| Crystal | Space group | Functional | Theoretical density from the RPA equilibrium volume [g/cm3] |
|---|---|---|---|
| MgLa₂O₄ | Cmce | derived from the RPA on the volume (on PBEsol's orbitals) | 6.35 |
| Ruddlesden-Popper ZrBa₂O₄ | - | derived from the RPA on the volume (on PBEsol's orbitals) | 6.04 |